Calculated properties

formula	symmetry	functional	result
PtAu₂Zn₈	C2/m	r2SCAN meta-GGA	volume 15.8 Å³ per atom
AuIn5Te8	P-42m	r²SCAN+rVV10	NN Au–Te separation 2.74 Å; NN In–Te separation 2.78 Å